Simulation summary

vanadium arsenide (VAs) in Cmcm / r²SCAN / Drude plasma energy ħΩ_p 2.14 eV / rms band velocity at the Fermi level 3.08 ×10⁵ m/s / figure of merit ρ0λ 35.5 ×10⁻¹⁶ Ω m² / ωp,min 1.75 eV / maximum plasma frequency 2.64 eV / electrical resistivity times electron mean free path (ρ·λ) for transport along the best axis 24.7 ×10⁻¹⁶ Ω m²
Ca2C2H in C2/c / r²SCAN / Drude plasma energy ħΩ_p 1.69 eV / rms band velocity at the Fermi level 2.38 ×10⁵ m/s / figure of merit ρ0λ 43.6 ×10⁻¹⁶ Ω m² / ωp,min 1.53 eV / maximum plasma frequency 1.82 eV / electrical resistivity times electron mean free path (ρ·λ) for transport along the best axis 40.0 ×10⁻¹⁶ Ω m²
Sr3Ni2P3 in Cmcm / r²SCAN / Drude plasma energy ħΩ_p 1.98 eV / rms band velocity at the Fermi level 3.25 ×10⁵ m/s / figure of merit ρ0λ 45.7 ×10⁻¹⁶ Ω m² / ωp,min 0.80 eV / maximum plasma frequency 3.16 eV / electrical resistivity times electron mean free path (ρ·λ) for transport along the best axis 19.7 ×10⁻¹⁶ Ω m²
Sc6Ru5 in Immm / r²SCAN / Drude plasma energy ħΩ_p 4.14 eV / rms band velocity at the Fermi level 4.39 ×10⁵ m/s / figure of merit ρ0λ 14.1 ×10⁻¹⁶ Ω m² / ωp,min 3.59 eV / maximum plasma frequency 4.95 eV / electrical resistivity times electron mean free path (ρ·λ) for transport along the best axis 11.7 ×10⁻¹⁶ Ω m²
NiAl8 in I4/mmm / r²SCAN / Drude plasma energy ħΩ_p 8.16 eV / rms band velocity at the Fermi level 9.60 ×10⁵ m/s / figure of merit ρ0λ 7.58 ×10⁻¹⁶ Ω m² / ωp,min 7.72 eV / maximum plasma frequency 8.97 eV / electrical resistivity times electron mean free path (ρ·λ) for transport along the best axis 6.29 ×10⁻¹⁶ Ω m²
Ni6InAl in P4/mmm / r²SCAN / Drude plasma energy ħΩ_p 4.27 eV / rms band velocity at the Fermi level 3.91 ×10⁵ m/s / figure of merit ρ0λ 12.4 ×10⁻¹⁶ Ω m² / ωp,min 4.11 eV / maximum plasma frequency 4.35 eV / electrical resistivity times electron mean free path (ρ·λ) for transport along the best axis 11.9 ×10⁻¹⁶ Ω m²
ordered CaCu2Ge0.5Si0.5 in P-3m1 / r²SCAN / Drude plasma energy ħΩ_p 5.16 eV / rms band velocity at the Fermi level 7.69 ×10⁵ m/s / figure of merit ρ0λ 15.1 ×10⁻¹⁶ Ω m² / ωp,min 3.22 eV / maximum plasma frequency 5.90 eV / electrical resistivity times electron mean free path (ρ·λ) for transport along the best axis 12.1 ×10⁻¹⁶ Ω m²
CaYSb in I4/mmm / r²SCAN+rVV10 / Drude plasma energy ħΩ_p 2.34 eV / rms band velocity at the Fermi level 3.33 ×10⁵ m/s / figure of merit ρ0λ 32.8 ×10⁻¹⁶ Ω m² / ωp,min 1.05 eV / maximum plasma frequency 2.77 eV / electrical resistivity times electron mean free path (ρ·λ) for transport along the best axis 23.8 ×10⁻¹⁶ Ω m²
Pt2Bi in C2/m / r²SCAN / Drude plasma energy ħΩ_p 4.89 eV / rms band velocity at the Fermi level 6.14 ×10⁵ m/s / figure of merit ρ0λ 13.3 ×10⁻¹⁶ Ω m² / ωp,min 4.19 eV / maximum plasma frequency 5.38 eV / electrical resistivity times electron mean free path (ρ·λ) for transport along the best axis 11.3 ×10⁻¹⁶ Ω m²
Zn6Ti5Mg in Immm / r²SCAN / Drude plasma energy ħΩ_p 2.97 eV / rms band velocity at the Fermi level 3.62 ×10⁵ m/s / figure of merit ρ0λ 21.2 ×10⁻¹⁶ Ω m² / ωp,min 1.79 eV / maximum plasma frequency 4.17 eV / electrical resistivity times electron mean free path (ρ·λ) for transport along the best axis 11.1 ×10⁻¹⁶ Ω m²
AgPd2W in P4/mmm / r²SCAN / Drude plasma energy ħΩ_p 6.07 eV / rms band velocity at the Fermi level 6.92 ×10⁵ m/s / figure of merit ρ0λ 10.0 ×10⁻¹⁶ Ω m² / ωp,min 5.33 eV / maximum plasma frequency 6.41 eV / electrical resistivity times electron mean free path (ρ·λ) for transport along the best axis 9.39 ×10⁻¹⁶ Ω m²
Ir3Y4Ge in Pmm2 / r²SCAN / Drude plasma energy ħΩ_p 2.53 eV / rms band velocity at the Fermi level 3.29 ×10⁵ m/s / figure of merit ρ0λ 27.4 ×10⁻¹⁶ Ω m² / ωp,min 1.51 eV / maximum plasma frequency 3.29 eV / electrical resistivity times electron mean free path (ρ·λ) for transport along the best axis 16.5 ×10⁻¹⁶ Ω m²
Ni5Cu7 in Cmmm / r²SCAN / Drude plasma energy ħΩ_p 5.44 eV / rms band velocity at the Fermi level 4.28 ×10⁵ m/s / figure of merit ρ0λ 9.71 ×10⁻¹⁶ Ω m² / ωp,min 5.33 eV / maximum plasma frequency 5.59 eV / electrical resistivity times electron mean free path (ρ·λ) for transport along the best axis 9.15 ×10⁻¹⁶ Ω m²
MnFe2 in I41/amd / r²SCAN / Drude plasma energy ħΩ_p 2.43 eV / rms band velocity at the Fermi level 2.82 ×10⁵ m/s / figure of merit ρ0λ 31.3 ×10⁻¹⁶ Ω m² / ωp,min 1.49 eV / maximum plasma frequency 2.78 eV / electrical resistivity times electron mean free path (ρ·λ) for transport along the best axis 24.0 ×10⁻¹⁶ Ω m²
Bi3Pt2 in R-3c / r²SCAN+rVV10 / Drude plasma energy ħΩ_p 3.97 eV / rms band velocity at the Fermi level 6.13 ×10⁵ m/s / figure of merit ρ0λ 20.3 ×10⁻¹⁶ Ω m² / ωp,min 3.88 eV / maximum plasma frequency 4.14 eV / electrical resistivity times electron mean free path (ρ·λ) for transport along the best axis 19.1 ×10⁻¹⁶ Ω m²
Ga4Yb3Ge6 in C2/m / r²SCAN / Drude plasma energy ħΩ_p 1.52 eV / rms band velocity at the Fermi level 2.83 ×10⁵ m/s / figure of merit ρ0λ 66.9 ×10⁻¹⁶ Ω m² / ωp,min 0.81 eV / maximum plasma frequency 2.06 eV / electrical resistivity times electron mean free path (ρ·λ) for transport along the best axis 38.8 ×10⁻¹⁶ Ω m²